Calculated properties

| Crystal | Space group | Theory | Remark | Result | experiment |
|---|---|---|---|---|---|
| Sc₆As₄SeS | C2 | DFT-r2SCAN | - | density 4.683 g/cm³; mean distance to the nearest neighbour 2.690 Å; lattice constant a 6.668 Å; lattice constant b 11.53 Å; lattice constant c 6.661 Å; β of the conventional cell 109.5 ° | - |
| LaRh₂Si₂O | I4/mmm | DFT-r2SCAN | - | density 7.219 g/cm³; mean distance to the nearest neighbour 2.131 Å; lattice constant a 4.066 Å; lattice constant c 11.60 Å | - |
| amorphous Hf64Zr36 oxide | - | r2SCAN+rVV10 | a learned potential made the glass | density 8.02 g/cm³ | - |
| beta-diniobium carbide | P-31m | DFT-PBEsol | - | density 7.97 g/cm³; energy above competing phases 9 meV/atom; states at Fermi level 0.39 per eV per atom | Nb2C (hexagonal): density = 7.8 g/cm³ (298 K) |